First-principles data

| crystal | symmetry | system | method | remark | result |
|---|---|---|---|---|---|
| Sc2Ga5Al | Pbam | - | r2SCAN+SOC | - | density of states within about 0.4 eV of the Fermi energy 0.345 states/eV per atom |
| Zr3S2Se4 | P-3m1 | +2% biaxial strain in the (0001) plane | HSE06+D3(BJ) | - | computed lowest direct bandgap 1.323 eV; energy difference ΔE with respect to the unstrained lattice 8.635 meV atom⁻¹; average in-plane stress (tensile positive) 2.917 GPa |
| Ag3Al4 | Imm2 | - | r²SCAN | - | silver 4d density of states at the Fermi energy per eV per silver atom 0.069; aluminum 3p density of states at the Fermi energy per eV per aluminum atom 0.30 |
| VSBr | P2_1/m | - | r2SCAN+rVV10 | - | hole effective mass along the c axis 1.5 m_0; hole effective mass along b 2.0 m_0; hole effective mass perpendicular to the bc plane 7.1 m_0 |
| amorphous Y2O3 | - | Al on Y's site, mean over sites | HSE | this method missed its lab check; a learned potential made the glass; only 1 of 6 sites gave a value | vertical level position in the gap measured from E_V, charge change -1 to 0 3.30 eV; E_CBM − ε_vert(-1→0) 1.80 eV |
| ErPdP | Pnma | - | r²SCAN | metallic, and in good metals electrons carry most of the heat | ratio of bulk to shear moduli (K/G) 1.91; longitudinal wave speed c_L 4.78 km/s; transverse elastic wave velocity v_t 2.65 km/s; average speed of sound 2.96 km/s; Debye temperature (Θ_D) 339 K; minimum lattice thermal conductivity 0.83 W/(m·K) |
| La2CuAuZn4Ge2 | Amm2 | - | HSE12s | - | density of states within about 0.4 eV of the Fermi energy 0.337 states/eV per atom; formation energy referenced to the I4mm phases of LaAuZn2Ge and LaCuZn2Ge 0.060 meV atom⁻¹ |
| K3La2PmTe6 | C2/m | - | r2SCAN+rVV10 shifted to the HSE06 gap | - | refractive index n for 589 nm light polarised normal to (001) 2.57; n_b(589 nm) 2.85; refractive index n_a at 589 nm 2.85 |
| SrCaTeSe | R3m | holes | r2SCAN+SOC | - | S (600 K, doping 1e+18 cm⁻³) 514 uV/K; S (600 K, doping 1e+19 cm⁻³) 321 uV/K; S (600 K, doping 1e+20 cm⁻³) 159 uV/K; S (600 K, doping 1e+21 cm⁻³) 63 uV/K |
| SnGeSi2 | I-42d | - | DD-RSH-CAM with spin-orbit coupling | - | computed electronic band gap 0.87 eV |
| ilmenite-type ZnGeO3 | R-3 | - | r2SCANh | - | computed smallest direct band-gap energy E_g,dir 4.45 eV; computed E_gap with SO coupling 4.27 eV; theoretical density 6.33 g/cm³; signed distance to the hull of all other phases (positive above) 17 meV atom⁻¹ |
| Mg3GeTe4 | I-42m | - | r2SCAN and r2SCAN+rVV10 | - | static dielectric constant ε_0 9.9 |
| LaScCu2 | P4/mmm | - | r²SCAN | - | volume per atom 20.1 Å3/atom |
| Tl4La3InS8 | R-3m | - | r2SCAN+rVV10 | - | absolute value of the nuclear quadrupole coupling constant of indium 4.48 MHz; In NQR frequency ν_NQR (highest line) 0.747 MHz |
| Sc5ZrRu6 | Immm | - | r²SCAN | - | λ at the reflectance dip 700 nm; R_min at the reflectivity dip 32 % |
| Ga4Al2N3P3 | C222 | - | MACE-MPA-0 (machine-learned potential) | - | volume per atom 15.6 Å3/atom |
| Ba8In2Ge | C2/m | - | r²SCAN | - | absolute value of the nuclear quadrupole coupling constant of germanium 22.1 MHz; Ge NQR frequency ν_NQR (highest line) 3.66 MHz |
| Ni7GaSb2 | I4/mmm | - | r²SCAN | - | volume per atom 13.7 Å3/atom |
| C18H16 | P2_1/c | - | r2SCAN+rVV10 shifted to the HSE06 gap | - | computed absorption threshold measured from the band-gap energy 0.11 eV; energy at which direct absorption first reaches 10 per micrometre 2.46 eV; direct-transition absorption coefficient α(589 nm) 0.00 per μm |
| ScCo2RuC | P4/mmm | - | r²SCAN | - | formation energy per atom -0.24 eV atom⁻¹ |
| CaRhZn | Pnma | - | r²SCAN | - | ω_p 3.92 eV; v_F,rms 5.18 ×10⁵ m/s; ρ_0 × λ 17.6 ×10⁻¹⁶ Ω m²; lowest plasma frequency ω_p 3.26 eV; largest intraband plasma frequency 4.27 eV; figure of merit ρλ along the optimal transport axis 15.0 ×10⁻¹⁶ Ω m² |
| Hf3IrZn2 | P-3m1 | - | r²SCAN | metallic, and in good metals electrons carry most of the heat | ratio of bulk to shear moduli (K/G) 4.68; longitudinal wave speed c_L 3.81 km/s; transverse elastic wave velocity v_t 1.55 km/s; average speed of sound 1.76 km/s; Debye temperature (Θ_D) 201 K; minimum lattice thermal conductivity 0.57 W/(m·K) |
| MgAgAl3 | P-1 | - | r²SCAN | - | product of resistivity and electron mean free path along the least favourable axis 14.9 ×10⁻¹⁶ Ω m² |
| V2FePtN | P4/mmm | - | r²SCAN | - | local magnetic moment on V -0.71 Bohr magnetons; local magnetic moment on Fe 2.64 Bohr magnetons; local magnetic moment on N 0.07 Bohr magnetons |
| B19 MoRh | - | (100) surface plane, 8.8 Å film | HSE03 | doubtful: it includes the strain energy of another functional's geometry | surface energy per unit area 2.48 J/m2 |
| Sr2Ga2Si | C2/m | - | r²SCAN | - | ω_p 2.68 eV; v_F,rms 4.90 ×10⁵ m/s; ρ_0 × λ 35.8 ×10⁻¹⁶ Ω m²; lowest plasma frequency ω_p 1.34 eV; largest intraband plasma frequency 3.99 eV; figure of merit ρλ along the optimal transport axis 17.3 ×10⁻¹⁶ Ω m² |
| α-VTeO4 | - | at 300 K | r2SCAN+U+rVV10 | - | phonon frequency below which 50% of the heat is carried for a grain size of 100 nm 70 cm^-1; phonon frequency below which 90% of the heat is carried for a grain size of 100 nm 316 cm^-1 |
| IrCu2Ga | P4/mmm | - | GGA-PBEsol | doubtful: differences from other cells or methods may come from unequal k-meshes, smearings or other settings | lowest zone-center optical phonon frequency (negative if imaginary) 133.3 cm^-1 |
| Y4Mg5Ag | C2/m | - | r²SCAN | - | product of resistivity and electron mean free path along the least favourable axis 26.4 ×10⁻¹⁶ Ω m² |
| Co2Ni2AgAl5 | P2/m | at 4 GPa | GGA-PBEsol | - | volume per atom 12.1 Å3/atom |
| P4_2/mnm SnO2 (100)/F-43m ZnSe (110) interface | - | - | r2SCAN+rVV10 | - | work of separation W_sep 0.555 J/m2; shortest nearest-neighbor distance across the interface 1.99 Å; interface dipole barrier 0.671 eV |
| Nb3BeC | Cmcm | - | r²SCAN | - | bulk elastic modulus 208 GPa |